{"formula": "tetragonal CaZn₃In", "sg": "I4mm", "case": "(100) biaxial strain, ε = -2%", "xc": "DFT (r2SCAN)", "density of electronic states g(E) within roughly 0.2 eV on either side of the Fermi level [states/eV per atom]": 0.392, "strain energy per atom [meV per atom]": 4.596, "average in-plane stress (tensile positive) [GPa]": -1.674}
{"formula": "trigonal Sc₃As₂S", "sg": "P3̄m1", "case": "(0001) biaxial strain, ε = +1.2%", "xc": "DFT-LDA", "density of electronic states g(E) within roughly 0.2 eV on either side of the Fermi level [states/eV per atom]": 0.328, "strain energy per atom [meV per atom]": 2.977, "average in-plane stress (tensile positive) [GPa]": 2.119}
{"formula": "cubic Mn₂FeSi", "sg": "F4̄3m", "case": "same cell size and shape as Mn₂FeGe", "xc": "r2SCAN+rVV10", "density of electronic states g(E) within roughly 0.2 eV on either side of the Fermi level [states/eV per atom]": 0.546, "⟨v_F⟩ [10⁵ m/s]": 3.588, "spin polarization around the Fermi energy [%]": 15.92, "maximum local spin moment [Bohr magnetons]": 3.385}
{"formula": "hexagonal Ti", "sg": "P6/mmm", "case": "ε_[0001] = +1%, uniaxial", "xc": "WC", "remark": "doubtful: the average over energy may be far from the value at the Fermi level itself, and can even change the other way", "density of electronic states g(E) within roughly 0.2 eV on either side of the Fermi level [states/eV per atom]": 1.021}
{"formula": "cubic Pt₇Cu", "sg": "Fm3̄m", "case": "2.5 GPa", "xc": "hybrid DFT (HSE06)", "density of electronic states g(E) within roughly 0.2 eV on either side of the Fermi level [states/eV per atom]": 0.693}
{"formula": "cubic HfNi₄Li", "sg": "F4̄3m", "xc": "DFT (PBEsol)", "density of electronic states g(E) within roughly 0.2 eV on either side of the Fermi level [states/eV per atom]": 0.862, "shear modulus (VRH average) [GPa]": 82.05, "aggregate Young's modulus Y (VRH) [GPa]": 212.0, "elastic modulus C11 [GPa]": 257.1, "elastic modulus C12 [GPa]": 126.5, "elastic modulus C44 [GPa]": 95.58}
{"formula": "tetragonal SrIn₄", "sg": "I4/mmm", "xc": "TASK", "density of electronic states g(E) within roughly 0.2 eV on either side of the Fermi level [states/eV per atom]": 0.195}
{"formula": "TaNbB3", "sg": "Amm2", "xc": "optB88-vdW", "density of electronic states g(E) within roughly 0.2 eV on either side of the Fermi level [states/eV per atom]": 0.266}
{"formula": "rhombohedral V₂Hf₂C₃", "sg": "R3m", "xc": "DFT (r2SCAN)", "density of electronic states g(E) within roughly 0.2 eV on either side of the Fermi level [states/eV per atom]": 0.461}
{"formula": "hexagonal Ru₅Pt", "sg": "P6̄m2", "xc": "HISS+SOC", "density of electronic states g(E) within roughly 0.2 eV on either side of the Fermi level [states/eV per atom]": 0.705}
{"formula": "monoclinic Mo₂NbTe₆", "sg": "C2/m", "case": "same cell size and shape as Mo₂VTe₆", "xc": "r2SCAN+rVV10", "density of electronic states g(E) within roughly 0.2 eV on either side of the Fermi level [states/eV per atom]": 0.451, "spin polarization around the Fermi energy [%]": 9.73, "maximum local spin moment [Bohr magnetons]": 0.497}
{"formula": "TaCu", "sg": "Cmcm", "xc": "r2SCAN+rVV10", "density of electronic states g(E) within roughly 0.2 eV on either side of the Fermi level [states/eV per atom]": 0.667, "⟨v_F⟩ [10⁵ m/s]": 3.903}